First-principles data

r2SCAN+U gives the (111) surface of Na₂Mn(SO₄)₂ [#15] (terminated by Na over O) a μ_loc (topmost Mn atoms) of 4.18 Bohr magnetons.
PET-MAD-S 1.6 (machine-learned potential) gives SrCaSnP₂ [#36] a heat of formation of -0.96 eV/atom.
DFT (r2SCAN) gives CaHfCu₁₀ [#47] an average partial charge on calcium by Bader partitioning of 1.38 e, an average partial charge on hafnium by Bader partitioning of 1.72 e and an average partial charge on copper by Bader partitioning of -0.31 e.
BEEF-vdW gives Hf₃Ru₄Sb [#166] a cell volume per atom of 17.0 Å^3/atom.
DFT (r2SCAN) predicts that Ti4NbN2 [R-3m] has a reflectivity at 450 nm of 50 %, a reflectivity at 550 nm of 52 %, a reflectivity at 633 nm of 53 % and a reflectivity at 650 nm of 54 %.
r2SCAN shifted to the HSE06 gap gives K2PrNpO6 [Fm-3m] an energy at which direct absorption first reaches 10 per micrometre of 4.14 eV, a coefficient of direct absorption for 589 nm light of 0.00 per μm and an ideal solar cell efficiency for a 0.5 μm thick absorber with direct absorption only of 0.1 %.
SG4 gives V₆WFe [#38] a near-Fermi-level density of states (DOS, window half-width ≈ 0.2 eV) of 1.100 states/eV per atom.
DFT (r2SCAN) gives diiron silicide [#123] an Im ε_inter at ħω = 3 eV of 18 and an Im ε_inter at ħω = 5 eV of 6.6.
DFT (r2SCAN) predicts that SrY3Pt8 [P3m1] has a mean Sr Bader volume of 16.1 Å3, a mean Y Bader volume of 14.9 Å3 and a mean Pt Bader volume of 21.0 Å3.
r2SCAN+rVV10 predicts that 2H-tungsten ditelluride [#194] has a hole effective mass in the ab plane of 0.57 mₑ and a hole effective mass along [001] of 1.2 mₑ.
r2SCAN with HSE06 band edges predicts that Pd5B2 on AlN(10-10) (remark: this method failed its lab check) has an electron barrier height of 2.91 eV and a hole barrier height of 2.70 eV.
DFT (r2SCAN) predicts that Co_Li⁰ in spinel LiCo₂O₄ (supercell of 28 atoms) (remark: doubtful) has a near-Fermi-level density of states (DOS, window half-width ≈ 0.4 eV) of 0.703 states/eV per atom, a spin polarization around the Fermi energy of 42.77 % and a cell spin magnetic moment of 0.509 Bohr magnetons.